Simulation summary

Calculations on Ba2Pt6InAs (R-3m) with r2SCAN yield a zz component of the Ba electric-field-gradient tensor in its principal axis system of -6.39 ×10²¹ V/m², a η_Q(Ba) of 0.00, an absolute value of eQV_zz/h at the barium nucleus of 36.5 MHz, a maximum barium nuclear quadrupole resonance (NQR) frequency of 18.2 MHz, a zz component of the In electric-field-gradient tensor in its principal axis system of -21.0 ×10²¹ V/m² and a η_Q(In) of 0.00.